r2SCAN gives Sc5Mg4Ag (P4/mmm) an E_f of -0.1 eV/atom.
r2SCAN predicts that Sc8CO3S3 (R-3m) has an atomic volume of 15 Å³/atom.
r2SCAN+rVV10 predicts that SbSe4 glass (remark: a learned potential made the glass) has a mass density of 4.779 g cm⁻³, a ⟨CN⟩ of 2.30 and an energy of formation ΔE_f of -0.0289 eV/atom.
r2SCAN gives a (11-21)-oriented LaPtIn surface (P-62m) a specific surface energy of 1.0 J/m².
r2SCAN gives δ-Ni3Sb an interband ε_2 at 3 eV of 8.5 and an interband ε_2 at 5 eV of 8.4.
PBEsol predicts that Ge at the Si position in Ba3Ga2Si2 (C2/m) (substitution level 1/10) (remark: doubtful: it relaxed to a cell whose proportions differ from the given one's by over 8%) has a density of states N(E) averaged over approximately E_F ± 0.4 eV of 0.506 states/eV per atom.
r2SCAN+SOC predicts that electrons as charge carriers in BaCaTe2 (R-3m) has a Seebeck coefficient at 600 K and a carrier concentration of 1e+18 cm⁻³ of -579 uV/K, a Seebeck coefficient at 600 K and a carrier concentration of 1e+19 cm⁻³ of -382 uV/K, a Seebeck coefficient at 600 K and a carrier concentration of 1e+20 cm⁻³ of -193 uV/K and a Seebeck coefficient at 600 K and a carrier concentration of 1e+21 cm⁻³ of -60 uV/K.
r2SCAN+rVV10 predicts that SrMg3I8 (R-3m) has an average Sr Bader charge of 1.51 e, an average Mg Bader charge of 1.68 e and an average I Bader charge of -0.82 e.
r2SCAN predicts that TaW2Mo2C5 (P3m1) has a density of states N(E) averaged over approximately E_F ± 0.2 eV of 0.264 states/eV per atom.
r2SCAN predicts that Zr2Ge3 (Pmmn) has an atomic volume of 19 Å³/atom.
HSE06 gives Zn at the Hg position in Cu2HgSnS2Te2 (Fmm2) (substitution level 1/4) a density of states N(E) averaged over approximately E_F ± 0.4 eV of 0.029 states/eV per atom.
r2SCAN predicts that ZrTi5Fe6 (Cmmm) has a ρλ along the worst axis of 28.2 ×10⁻¹⁶ Ω m².
MEAM (force field) predicts that Nb5Fe (P4/mmm) (under biaxial strain of +1.6% in the (001) plane) (remark: without LO-TO splitting) has a top zone-centre optical mode of 210 cm⁻¹.
r2SCAN predicts that CaCuScTeSe2 (Cmcm) has an electron effective mass along a of 0.39 m₀, an electron effective mass along c of 1.8 m₀ and an electron effective mass along b of 2.9 m₀.
HSE06 gives InGa3PBi3 (P3m1) a frequency of the lowest Γ-point optical mode (negative values denote imaginary frequencies) of 23.88 cm⁻¹.
r2SCAN+rVV10 predicts that TbGeBi (Cmcm) has a bulk modulus B of 71 GPa.